Calculated properties

Compound; Space group; Theory; Unit cell volume [Å³]; Number of atoms in the cell
Cu5RuAl6; Cmmm, orthorhombic; WC; 313.7; 24